DFT results

Within revPBE, LiV3O8 (space group P21/m, monoclinic) (remark: the highest polar mode's) is found to have a zone-centre transverse optical phonon frequency of 1006 1/cm.
SrMoMnP2 (space group I-4m2) was studied in DFT (r2SCAN), where its ωp equals 3.10 eV, its r.m.s. Fermi speed equals 3.80 ×10⁵ m/s, its ρ0λ product equals 20.4 ×10⁻¹⁶ Ω m², its lowest free-carrier plasma energy equals 1.96 eV, its ħω_p (max) equals 3.54 eV and its ρλ product along the best axis equals 16.3 ×10⁻¹⁶ Ω m².
Within r2SCAN+U, the (10-14) surface plane of NiGeO3 (space group R-3, rhombohedral) (outermost layer O, subsurface 2 O, from the bulk band edges) is found to have a surface ionisation energy of 7.73 eV.
NbOI2Cl (space group C2, monoclinic) was studied in r2SCAN+rVV10, where its ΔE(VB1–VB2) equals 0.05 eV.
Within r2SCAN + SOC, hole transport in BaCa2PdO5 (space group Immm, orthorhombic) (remark: The undoped crystal's own electrons and holes change the coefficient by 10 μV/K or more up to 10²⁰ per cm³ at 300 K, up to 10²¹ at 600 K and up to 10²¹ at 900 K, and the second set's often at heavier doping and lower temperature too. Those values, of which some even have their sign reversed, hang on the overlap, and on giving electrons and holes the same relaxation time. r2SCAN can close a real gap. HSE06 gives these bands a gap of 1.29 eV) is found to have a thermopower at room temperature for a doping level of 1e+18 cm⁻³ of -91 μV/K, a thermopower at room temperature for a doping level of 1e+19 cm⁻³ of -83 μV/K, a thermopower at room temperature for a doping level of 1e+20 cm⁻³ of -3 μV/K and a thermopower at room temperature for a doping level of 1e+21 cm⁻³ of 63 μV/K.
Within SOGGA11, MnIrCoSn (space group F-43m, cubic) (remark: without LO-TO splitting) is found to have a highest-frequency Γ mode without LO–TO splitting of 200 1/cm.
A Hg-on-S antisite defect in Mg3HgS4 (space group Pmn21, orthorhombic) was studied in DD-RSH-CAM (remark: further charges may be stable), where its transition level ε(+2/0) measured from the VBM equals 2.64 eV, its transition level ε(+2/0) measured down from the CBM equals 1.42 eV, its transition level ε(0/-2) measured from the VBM equals 3.77 eV and its transition level ε(0/-2) measured down from the CBM equals 0.29 eV.
LiLa2FeO6 (space group R-3, rhombohedral) was studied in r2SCAN+U, where its Curie–Weiss temperature equals -51 K.
Within DFT (r2SCAN), Ti4Rh5Al (space group P4/mmm) is found to have a modulus of rigidity of 64.0 GPa, an elastic modulus of 174 GPa, a Poisson's ratio σ of 0.36, a mass per unit volume of 8.44 g/cc, a bulk modulus of 206 GPa and a universal elastic anisotropy index of 0.15.
KNaTl2Cl8 (space group I-4, tetragonal) was studied in hybrid DFT (HSE06), where its computed band gap equals 3.46 eV.
Within r2SCAN+rVV10, Tl3TcF7 (space group Cm, monoclinic) is found to have an electron band mass of 29.00 m0.
Within HSE06 + SOC, hole transport in ZnIn2TeS3 (space group P1, triclinic) is found to have a maximum S²σ/τ at room temperature for abs(S) ≥ 100 μV/K of 7.3 ×10¹⁰ W/(m K² s).
pyrite-type PdSe2 (sheared by +3.6% between the [110] and [001] axes) was studied in PBEsol+D3(BJ)-ATM, where its strain-induced change in total energy equals 1.215 meV atom⁻¹ and its τ_shear equals 0.785 GPa.
C7H11N3O5 (space group P21, monoclinic) was studied in r2SCAN+rVV10 shifted to the HSE06 gap, where its index of refraction at 8° to the a-axis for a wavelength of 589 nm equals 1.60, its refractive index along the b axis at 589 nm equals 1.63 and its RI at 589 nm (close to the ab-plane normal) equals 1.69.
Within DFT (r2SCAN), Sc2BeBSe (space group P-6m2, hexagonal) is found to have a compression modulus of 112 GPa.
An O vacancy in rutile SnO2 was studied in hybrid DFT (HSE06) (remark: shallow levels aren't counted), where its highest charge state in which the defect is stable equals 2 e and its minimum stable charge equals 0 e.
TeO3 (space group Pnna) (at 600 K) was studied in DFT (r2SCAN), where its frequency below which phonons contribute 50% of κL equals 57 1/cm and its frequency below which phonons contribute 90% of κL equals 162 1/cm.
Sr2TiPd3Sb4 (space group P-4m2, tetragonal) was studied in DFT (r2SCAN), where its minimum Pd–Sb interatomic distance equals 2.70 Å, its minimum Ti–Sb interatomic distance equals 2.75 Å and its minimum Sr–Pd interatomic distance equals 3.47 Å.
Within DFT (r2SCAN), Ba3Al2Si3 (space group Cmcm) is found to have a solar-weighted absorptance of an optically thick sample of 53 %, a visible light transmittance of a 10 nm film of 24 %, an energy width ΔE of the hyperbolic window of 0.00 eV and an absorptive part ε2 of the interband dielectric function averaged from 800 to 2500 nm of 13.
Within DFT (r2SCAN), PbSbO(PO4) (space group P-1) is found to have a computed SOC-corrected minimum direct gap of 3.51 eV.
K3V5S10 (space group P1, triclinic) was studied in r2SCAN shifted to the HSE06 gap, where its computed onset energy in excess of the band gap Eg equals 0.00 eV, its direct optical absorption onset E_onset at 10 μm⁻¹ equals 0.94 eV, its direct-transition absorption coefficient α(589 nm) equals 26 per μm and its theoretical maximum power conversion efficiency of a 0.5 μm thick solar cell from direct absorption equals 26.4 %.
Ba2Pd4GaGe3 (space group P-4m2, tetragonal) was studied in DFT (r2SCAN), where its worst-axis ρ0λ equals 27.5 ×10⁻¹⁶ Ω m².
Within TPSSh, hexagonal perovskite BaNiO3 ((11-20) in-plane biaxial strain of +2%) is found to have a computed band gap of 2.52 eV.
Within DFT (r2SCAN), Ba3Mn3N5 (space group P-1) is found to have an E_hull of 62 meV atom⁻¹, an atomization energy per atom of 4.33 eV per atom and a mass per unit volume of 5.72 g/cc.
Ba3In4O9 (space group R32, rhombohedral) was studied in DFT (r2SCAN), where its E_hull equals 18 meV atom⁻¹, its atomization energy per atom equals 4.82 eV per atom and its mass per unit volume equals 6.83 g/cc.
Within DFT (r2SCAN), Ca2Cu7Al (space group P-4m2) is found to have a shortest Cu–Cu bond length of 2.40 Å, a minimum Cu–Al interatomic distance of 2.47 Å and a minimum Ca–Cu interatomic distance of 3.01 Å.
A neutral O vacancy in Ti2(SO4)3 (space group P-1, triclinic) (2i, frac. coords. 0.12 0.89 0.76, μ_O at the O-rich limit) was studied in r2SCAN+U, where its ΔM_tot equals 0.0 μ_B.
Within hybrid DFT (HSE06), a defect pair of Y at the Hf position and Ta at the Hf position in HfZrO4 (space group Pc, monoclinic) (ordered alloy) (remark: some electrons of Ta_Hf–Y_Hf(-5) may be the host's own; Ta_Hf–Y_Hf(-5) may not be converged; some electrons of Ta_Hf(-4) may be the host's own) is found to have a complex binding energy (> 0 is attractive) for (Ta_Hf-Y_Hf)′′′′′ formed from Ta_Hf′′′′ + Y_Hf′ of -0.37 eV.
Ba4RhSbO8 (space group Cmmm, orthorhombic) (absolute temperature 600 K) was studied in DFT (r2SCAN), where its Λ_median of heat-carrying phonons equals 15 nm, its v_median of heat-carrying phonons equals 2.6 km/s and its median phonon scattering time for heat-carrying modes equals 5.2 ps.
CrOCl (space group Pmmn, orthorhombic) was studied in r2SCAN+U+rVV10, where its average QTAIM atomic volume of Cr equals 8.2 Å³, its average QTAIM atomic volume of O equals 11.8 Å³ and its average QTAIM atomic volume of Cl equals 27.4 Å³.
The (01-12) surface plane of Zr3N2 (space group R-3c, rhombohedral) was studied in DFT (r2SCAN), where its workfunction equals 2.94 eV.
Ga2GePo (space group I-42d, tetragonal) was studied in r2SCAN+rVV10, where its optical reflectivity R at 450 nm equals 41 %, its optical reflectivity R at 550 nm equals 42 %, its optical reflectivity R at 633 nm equals 45 % and its optical reflectivity R at 650 nm equals 46 %.